Computed values

compound & space group & theory & result \\
\hline
Ba$_2$V$_3$O$_9$ & P2$_1$, monoclinic & r2SCAN+U+rVV10 & shear modulus 32 GPa; E 81 GPa \\
SrNi$_2$B$_2$ & Cmcm, orthorhombic & r2SCAN meta-GGA & shear modulus 44.0 GPa; E 115 GPa; Poisson ratio 0.30; theoretical density 5.02 g cm⁻³; bulk modulus 87.0 GPa; universal anisotropy 26 \\